DFT results

## YbCuBi (P63mc)
HSE06 + spin-orbit coupling results
intrinsic carrier concentration at 300 K: 1.8e+20 cm⁻³
intrinsic carrier concentration at 600 K: 1.9e+20 cm⁻³
intrinsic carrier concentration at 900 K: 2e+20 cm⁻³